First-principles data

When Ag2HgSnTe3S (Cm) is calculated with r2SCAN+rVV10, averaged at 300 K, the mean hole mass is 0.48 mₑ. We ran r2SCAN, averaged at 300 K, over all directions on Mg2GeSiN4 (Pmn21) and found that its mean hole mass is 1.61 mₑ. When Hf(CN2)2 (Pbcn) is calculated with r2SCAN, averaged at 300 K, over all directions, the mean hole mass is 1.27 mₑ. We ran r2SCAN, without spin-orbit coupling, averaged at 300 K, over all directions on ScGaO3 (C2/m) and found that its mean hole mass is 3.10 mₑ. We ran r2SCAN, averaged at 300 K, over all directions on LuBr3 (R-3c) and found that its mean hole mass is 1.26 mₑ.